Computed values

1. Mg$_2$GeSe$_4$ (space group Fd$\bar{3}$m): PET-OMat-S (machine-learned potential) cell volume (56 atoms) 1334 Å³, volume per atom 23.82 Å³
2. CaEuRh2Sn4 (space group Amm2): r2SCAN cell volume 363.4 Å³, number of atoms in the cell 16, volume per atom 22.71 Å³
3. RuWO$_4$ (space group Cmmm): PBEsol cell volume 128.7 Å³, number of formula units Z 2
4. D022 Pt$_3$V (space group I4/mmm): PBE cell volume 119.6 Å³, number of formula units Z 2
5. Sn$_3$P$_4$ (space group P$\bar{4}$3m): r2SCAN cell volume (Z = 1) 176.7 Å³
6. WZr$_3$Ge$_3$Si$_5$ (space group P2): CHGNet 0.3.0 (machine-learned potential) cell volume 197.8 Å³, number of atoms in the cell 12
7. Al$_2$LuScO$_6$ (space group P$\bar{3}$m1): PBE cell volume 109.2 Å³, number of formula units Z 1
8. AlZnTa$_2$ (space group Amm2): SevenNet-0 (machine-learned potential) (remark: doubtful: it relaxed to a cell whose proportions differ from the given one's by over 8%) cell volume (Z = 2) 131.9 Å³
9. InHfBaSi$_2$ (space group Cmmm): PET-MAD-S 1.6 (machine-learned potential) cell volume (Z = 4) 481.0 Å³
10. AlCuNBr (space group R3m): PBE+D3(BJ) cell volume (hexagonal axes, Z = 3) 198.3 Å³
11. Cs$_2$Mg$_2$SbBi (space group P4mm): PBEsol cell volume (Z = 1) 218.3 Å³
12. Sc4CoRh5Sn4 (space group Pm): PBEsol cell volume (14 atoms) 245.5 Å³
13. MoNbGaO$_7$ (space group Pna2$_1$): r²SCAN+rVV10 cell volume (40 atoms) 452.0 Å³
14. VSi2 (space group Fddd): LDA cell volume 292.6 Å³, number of formula units Z 8, volume per atom 12.19 Å³
15. PdVTe$_4$ (space group Cm): r²SCAN+D3(BJ) cell volume 305.1 Å³, number of formula units Z 2
16. CoRu$_4$ (space group Immm): PBEsol cell volume (10 atoms) 127.4 Å³, volume per atom 12.74 Å³